DFT results

## MoSb4O12 (space group I4/mmm)
r2SCAN+U results
Curie–Weiss θ: -19 K

## Ca3Gd2Sb3O14 (space group C2/m)
r²SCAN results
μ_0M_s: 0.52 T
spin polarization at the Fermi level: 98 %

## Pnma YScO3(001) grown on P-3m1 Ho2O2Se(01-11)
r2SCAN+rVV10 with HSE06 band edges results
remark: 4f levels left out
valence-band edge of YScO3 above that of Ho2O2Se: -2.08 eV
conduction-band edge of YScO3 above that of Ho2O2Se: 1.26 eV

## spinel ZnIn2O4 (space group Fd-3m)
HSE results
computed lowest direct bandgap: 2.97 eV